Calculated properties

compound & space group & theory & remark & result \\
\hline
HfMo5Ga2 & #115 & PET-OMat-S (machine-learned potential) & - & volume of the unit cell (8 atoms) 128.0 Å³ \\
NaCd2AlSe3S & #8 & r²SCAN+rVV10 & - & unit cell volume 419.3 Å³; number of formula units Z 2 \\
ordered Mo1.5W1.5Si & #155 & r2SCAN meta-GGA & - & conventional cell volume (hexagonal axes, 24 atoms) 352.7 Å³ \\
PrAs & Fm-3m & PBE0 & - & volume of the conventional unit cell 225.0 Å³; number of formula units Z 4 \\
La2Al2I & #194 & DFT (PBEsol) & - & unit cell volume 283.9 Å³; number of formula units Z 2 \\
Pa2Br8Cl & #12 & r²SCAN+rVV10 & - & volume of the conventional unit cell (22 atoms) 757.0 Å³ \\
ZrSeBr & #59 & rev-vdW-DF2 & - & cell volume V (6 atoms) 152.6 Å³ \\
ZnRhSi2 & Pmmn & PET-OMat-S (machine-learned potential) & - & unit cell volume 118.3 Å³; number of formula units Z 2 \\
NaCdPuCl6 & #163 & r²SCAN+U & - & volume of the conventional unit cell 501.1 Å³; number of formula units Z 2 \\
MnCo3Ga4 & #123 & PET-OMat-S (machine-learned potential) & - & cell volume V (8 atoms) 98.78 Å³; volume per atom 12.35 Å³ \\
IrPtCuBe & #129 & DFT (PBEsol) & - & unit cell volume 95.76 Å³; number of atoms in the cell 8 \\
C10H14ClMnN5O5 & #2 & r²SCAN+rVV10 & - & cell volume (72 atoms) 682.6 Å³; volume per atom 9.480 Å³ \\
SiC & #156 & GFN1-xTB (tight binding) & doubtful: it relaxed to a cell whose proportions differ from the given one's by over 8% & unit cell volume 141.5 Å³; number of formula units Z 6 \\
monoclinic Ga2S3 & - & PBE+D3(BJ) & - & unit cell volume (20 atoms) 427.0 Å³; volume per atom 21.35 Å³ \\
Li2TiI6 & R-3 & rVV10 & - & unit cell volume (hexagonal axes) 875.0 Å³; number of formula units Z 3; volume per atom 32.41 Å³ \\
Hf2Sn3S2Se8 & #156 & r²SCAN+D3(BJ) & - & cell volume 378.0 Å³; number of formula units Z 1 \\